At the DFT (r2SCAN) level, Al9Nb2Y3 (#71) shows a NN Al–Al separation of 2.58 Å, a distance between the nearest niobium and aluminum atoms of 2.73 Å and a distance between the nearest yttrium and aluminum atoms of 3.13 Å.
According to r2SCAN+rVV10, a body-centered tetragonal In(101)/Mn5Si3-type Y5Si3(0001) junction has a work of separation of 2.33 J m-2, a minimum atom–atom distance between film and substrate of 2.79 Å and a junction contact potential of 1.56 eV.
At the hybrid DFT (HSE06) level, a missing S atom (VS) in Zn5Te4S (#44) shows a (0/2+) thermodynamic transition level above the valence band edge of 0.69 eV and a (0/2+) thermodynamic transition level below the conduction band edge of 1.28 eV.
At the DFT (r2SCAN) level, Ag5YBa2S6 (#12) shows a single-axis rms displacement u_rms (Ag, 0 K) of 0.051 Å, a single-axis rms displacement u_rms (Ba, 0 K) of 0.040 Å, a single-axis rms displacement u_rms (Y, 0 K) of 0.041 Å and a single-axis rms displacement u_rms (S, 0 K) of 0.054 Å.
At the r2SCAN with HSE06 band edges level, substitutional Fe on the Li site (FeLi) in PrLiO2 (#14) (remark: further charges may be stable) shows a luminescence band width at room temperature for capture of an electron by the defect with charge +2 of 0.65 eV.
According to DFT (r2SCAN), ZrSi (#62) has a NN Si–Si separation of 2.45 Å and a distance between the nearest zirconium and silicon atoms of 2.74 Å.
At the r2SCAN+U level, Mg3MnO8B2 (#12) (T = 300 K) shows a κL,a of 13 W/mK, a lattice thermal conductivity along the b axis of 32 W/mK and a LTC along the c-axis of 22 W/mK.
At the r2SCAN with HSE06 band edges level, an Al self-interstitial (Al_i) in rhombohedral perovskite AlBiO3 (defect formation energy minimized over growth conditions) (remark: further charges may be stable) shows a formation energy (EF = Eg/2) of 3.84 eV.
According to DFT (r2SCAN), IrRhTi2As2 (#6) has an avg. Bader charge (Ti) of 1.52 e, an avg. Bader charge (Rh) of -0.97 e, an avg. Bader charge (Ir) of -1.24 e and an avg. Bader charge (As) of -0.42 e.
According to SevenNet-l3i5 (machine-learned potential), Sn3Si (Pmma) has a formation energy from the elements of 0.1 eV per atom.
At the HSE03 level, AgNO3 (#167) shows a computed largest energy gap near the Fermi level of 3.375 eV and a computed occupied-unoccupied gap of 3.375 eV.
According to mBJ, TaScPb2O6 (#123) has a computed minimum vertical band gap of 3.008 eV.
At the r2SCAN+rVV10 level, Ta6Ba11S26 (#1) shows a distance to the convex hull of 22 meV/atom, a cohesive energy of the solid of 5.46 eV per atom, a density of 5.04 g/cm^3 and a formation energy with SOC of -1.868 eV per atom.
According to r2SCAN+rVV10 with HSE06 band edges, a S-on-Cd antisite (SCd) in Cd4MgS5 (#82) has a (+/2+) thermodynamic transition level above the valence band edge of 0.29 eV, a (+/2+) thermodynamic transition level below the conduction band edge of 2.30 eV, a (0/+) thermodynamic transition level above the valence band edge of 0.80 eV, a (0/+) thermodynamic transition level below the conduction band edge of 1.78 eV, a (-/0) thermodynamic transition level above the valence band edge of 1.75 eV and a (-/0) thermodynamic transition level below the conduction band edge of 0.84 eV.
At the r2SCAN+U level, RbMnF4·H2O (#15) shows an effective valence band density of states (300 K) of 1.3e+21 cm^-3, a VB1–VB2 splitting in the spin channel of the VBM of 0.00 eV and an absolute energy difference between the majority- and minority-spin VBMs of 0.39 eV.
According to r2SCAN+rVV10, Y6PtBi2 (P-62m) has a bulk resistivity times mean free path along the axis where the product is largest of 72.1 ×10⁻¹⁶ Ω m² and a transport spin polarization Pt of 68 %.